r²SCAN gives AlCrRhO<sub>6</sub> in P4<sub>2</sub>nm a worst-axis resistivity scaling figure of merit ρ<sub>0</sub> × λ of 49.7 ×10⁻¹⁶ Ω m² and a transport spin polarisation of 100 %.

r²SCAN gives RuPd<sub>2</sub>Pt<sub>2</sub> in R-3m a worst-axis resistivity scaling figure of merit ρ<sub>0</sub> × λ of 8.83 ×10⁻¹⁶ Ω m².

r²SCAN predicts that YIr<sub>2</sub>Ge<sub>2</sub> in P4/nmm has a worst-axis resistivity scaling figure of merit ρ<sub>0</sub> × λ of 46.9 ×10⁻¹⁶ Ω m².

r²SCAN gives Sr<sub>2</sub>CaLaIr in P4/mmm a worst-axis resistivity scaling figure of merit ρ<sub>0</sub> × λ of 31.0 ×10⁻¹⁶ Ω m².

r²SCAN predicts that Mg<sub>8</sub>Pt<sub>2</sub>Ge in Immm has a worst-axis resistivity scaling figure of merit ρ<sub>0</sub> × λ of 18.9 ×10⁻¹⁶ Ω m².

r²SCAN gives LaAu<sub>6</sub>Ga<sub>4</sub> in P-6m2 a worst-axis resistivity scaling figure of merit ρ<sub>0</sub> × λ of 18.6 ×10⁻¹⁶ Ω m².

r²SCAN predicts that La<sub>3</sub>Ir<sub>2</sub>O in C2/c has a worst-axis resistivity scaling figure of merit ρ<sub>0</sub> × λ of 50.2 ×10⁻¹⁶ Ω m².

r²SCAN predicts that Rh<sub>4</sub>Ir<sub>4</sub>Pt<sub>5</sub> in I4/m has a worst-axis resistivity scaling figure of merit ρ<sub>0</sub> × λ of 7.25 ×10⁻¹⁶ Ω m².

r²SCAN predicts that Y<sub>4</sub>CON<sub>2</sub> in I4/mmm has a worst-axis resistivity scaling figure of merit ρ<sub>0</sub> × λ of 369 ×10⁻¹⁶ Ω m².

r²SCAN predicts that Pd6Sn2P in P-62m has a worst-axis resistivity scaling figure of merit ρ<sub>0</sub> × λ of 27.9 ×10⁻¹⁶ Ω m².

r²SCAN predicts that Nb<sub>5</sub>Sn<sub>2</sub>Ge in I4/mcm has a worst-axis resistivity scaling figure of merit ρ<sub>0</sub> × λ of 21.1 ×10⁻¹⁶ Ω m².

r²SCAN predicts that LaMg<sub>9</sub>Ag<sub>2</sub> in I4<sub>1</sub>/amd has a worst-axis resistivity scaling figure of merit ρ<sub>0</sub> × λ of 31.2 ×10⁻¹⁶ Ω m².